Calculated properties

1. ScPdSn in P-62c: DFT-r2SCAN unit cell volume 349.9 Å³, number of formula units Z 6, volume per atom 19.44 Å³
2. BeCN2 in P6_3/mmc: r2SCAN+rVV10 cell volume (8 atoms) 64.48 Å³
3. zinc-blende ZnS in F-43m: Stillinger-Weber (force field) cell volume 158.0 Å³, number of atoms in the cell 8, volume per atom 19.75 Å³
4. Si2C3 in Imm2: rev-vdW-DF2 unit-cell volume (Z = 4) 207.8 Å³, volume per atom 10.39 Å³
5. AgHg2GaS2Se2 in Cm: DFT-r2SCAN cell volume V (Z = 2) 407.5 Å³
6. Mg2Cu2SnSb in P-4m2: DFT-PBEsol cell volume V 116.4 Å³, number of formula units Z 1, volume per atom 19.40 Å³
7. Ca3NiSi2 in Pnma: DFT-r2SCAN unit cell volume 569.8 Å³, number of formula units Z 4
8. CaO2 (calcium peroxide) in Cmcm: DFT-PBEsol conventional cell volume 166.8 Å³, number of formula units Z 4
9. Hf3TiRh4As4 in P-43m: AM05 unit cell volume 211.2 Å³, number of formula units Z 1
10. Ba3ZrTi2O9 in Cmmm: DFT-PBE unit cell volume 414.3 Å³, number of atoms in the cell 30, volume per atom 13.81 Å³
11. UNbC2 in R-3m: DFT-r2SCAN cell volume V (hexagonal axes) 156.5 Å³, number of atoms in the cell 12, volume per atom 13.04 Å³
12. orthorhombic calcium chloride in Pnnm: DFT-HSE06 cell volume (6 atoms) 172.4 Å³
13. Ba2AsN3 in Cmcm: DFT-r2SCAN unit cell volume (Z = 4) 451.4 Å³
14. tetragonal SRO in I4/mcm: DFT-PBE volume of the conventional unit cell (20 atoms) 247.7 Å³, volume per atom 12.38 Å³
15. Pd4Zn3In2 in C2/m: DFT-r2SCAN volume of the conventional unit cell (18 atoms) 281.3 Å³, volume per atom 15.63 Å³
16. In2Te3 in Imm2: r2SCAN+D3(BJ) conventional cell volume 362.1 Å³, number of atoms in the cell 10, volume per atom 36.21 Å³